We ran WC on Li6SbAs [P-6m2] (SL with (m, n) = (1, 1)) and found that its mh* (harmonic average over directions) is 0.408 m0.